Computed values

1. tetragonal VCr₃ (P4/mmm): r²SCAN with spin–orbit coupling magnetocrystalline anisotropy constant 0.077 MJ/m³, MAE 0.0062 meV per magnetic atom, spin magnetization μ₀M 0.13 T
2. K3PaSn2S6 (C2/m), K vacancy, site 4g at 0 0.32 0, in the growth that favours it most: r²SCAN+rVV10 with HSE06 band edges formation energy with the Fermi level at midgap -0.12 eV
3. orthorhombic TbErAg₂Se₄ (Cmm2), fluorine substitutional on selenium, 4d site at (0.2, 0, 0.72): r²SCAN with HSE06 band edges (remark: further charges may be stable) PL FWHM (300 K, hole capture, initial charge -1) 0.36 eV
4. Zr4AlC2Sb (P-6m2), (11-20) surface, 6.7 Å film: LDA WF 3.7 eV
5. rhombohedral TiSe₂ (R3̄m), freestanding sheet, thickness of 3 layers: N12 N(E) within ~0.2 eV of EF 0.307 states/eV per atom
6. monoclinic ScVO₂(SeO₃)₂ (P2₁/c), oxygen-site vacancy, 4e site, x = 0.5, y = 0.57, z = 0.97, in the growth limit that most favours the defect: r²SCAN with HSE06 band edges formation energy with the Fermi level at midgap 2.19 eV
7. rhombohedral Fe₃AlGe(011̄2) (R3̄m), FeAl termination above 2 Fe: r²SCAN Δz of surface Fe (positive away from the slab center) 0.06 Å, Δz of surface Al (positive away from the slab center) 0.22 Å
8. tetragonal MoRh₆In (P4/mmm): r²SCAN (remark: metallic, and in good metals electrons carry most of the heat) Pugh's ratio B/G 1.98, longitudinal sound velocity 5.88 km/s, shear-wave speed cs 3.23 km/s, mean sound velocity vm 3.60 km/s, Debye temperature θD 439 K, minimum phonon thermal conductivity 1.2 W/m·K
9. a-SrO/GaN interface: r²SCAN with hybrid band edges (remark: a learned potential made the glass) hole injection barrier 0.114 eV
10. orthorhombic CoCrO₄(112) (Cmcm), O termination above O: r²SCAN+U occupied surface-state energy relative to the VBM 0.10 eV, azimuthally averaged tensile surface stress 0.3 N/m
11. AlN, lithium–germanium complex (Li_Al–Ge_Al): HSE06 (remark: at or just beyond a band edge in HSE06) transition level (-1/-3) above Ev 5.65 eV, transition level (-1/-3) below Ec -0.05 eV
12. SrY2O4 (Cmcm), (001) surface, ending in SrO over O, from the bulk band edges: r²SCAN surface EA 1.0 eV